SrThBr₆ (Pmma, no. 51) was studied in rVV10, where its volume of the conventional unit cell (Z = 2) equals 486.3 Å³.

MnOF (P4₁2₁2, no. 92) was studied in r2SCAN+U, where its volume of the conventional unit cell (12 atoms) equals 129.2 Å³ and its volume per atom equals 10.77 Å³.

AlP (P4₂/mnm, no. 136) was studied in LDA, where its volume of the conventional unit cell equals 168.3 Å³ and its number of formula units Z equals 4.

AuGeP₂ (I4̄2d, no. 122) was studied in PET-OMat-S (machine-learned potential), where its volume of the conventional unit cell equals 341.8 Å³ and its number of formula units Z equals 4.